Computed values

Compound; Method; Remark; Result
a-Ta-Ti-Ni (44 at.% Ti and 10 at.% Ni, balance Ta); r²SCAN; "a learned potential made the glass; some cells are partly ordered; this method failed its lab check"; "κe + κL at 100 K 1.95 W m⁻¹ K⁻¹; κe + κL at 150 K 2.79 W m⁻¹ K⁻¹; κe + κL at 200 K 3.61 W m⁻¹ K⁻¹; κe + κL at 250 K 4.42 W m⁻¹ K⁻¹; κe + κL at 400 K 6.85 W m⁻¹ K⁻¹; κe + κL at 500 K 8.48 W m⁻¹ K⁻¹"
melt-quenched amorphous Mo-B-N-W (40 at.% B, 10 at.% N and 6 at.% W, balance Mo); r²SCAN; "a learned potential made the glass; this method failed its lab check"; "κe + κL at 100 K 1.87 W m⁻¹ K⁻¹; κe + κL at 150 K 2.70 W m⁻¹ K⁻¹; κe + κL at 200 K 3.49 W m⁻¹ K⁻¹; κe + κL at 250 K 4.25 W m⁻¹ K⁻¹; κe + κL at 400 K 6.50 W m⁻¹ K⁻¹; κe + κL at 500 K 8.00 W m⁻¹ K⁻¹"
a-Ni-W-B-P (35 at.% W, 15 at.% B and 8 at.% P, balance Ni); r²SCAN; "a learned potential made the glass; this method failed its lab check"; κe + κL at 600 K 9.24 W m⁻¹ K⁻¹
a-Zr-B (38 at.% B, balance Zr); r²SCAN; "a learned potential made the glass; this method failed its lab check"; "κe + κL at 100 K 1.61 W m⁻¹ K⁻¹; κe + κL at 150 K 2.27 W m⁻¹ K⁻¹; κe + κL at 200 K 2.90 W m⁻¹ K⁻¹; κe + κL at 250 K 3.52 W m⁻¹ K⁻¹; κe + κL at 400 K 5.39 W m⁻¹ K⁻¹; κe + κL at 500 K 6.64 W m⁻¹ K⁻¹"
amorphous Zr59B25Ti16; r²SCAN; "a learned potential made the glass; this method failed its lab check"; "κe + κL at 100 K 1.75 W m⁻¹ K⁻¹; κe + κL at 150 K 2.47 W m⁻¹ K⁻¹; κe + κL at 200 K 3.15 W m⁻¹ K⁻¹; κe + κL at 250 K 3.82 W m⁻¹ K⁻¹; κe + κL at 400 K 5.85 W m⁻¹ K⁻¹; κe + κL at 500 K 7.24 W m⁻¹ K⁻¹"